Simulation summary

At the SevenNet-l3i5+D3(BJ) (machine-learned potential) level, tetragonal AgAlTe2 [I-42d] shows a volume of the unit cell of 482.2 Å³ and a number of formula units Z of 4.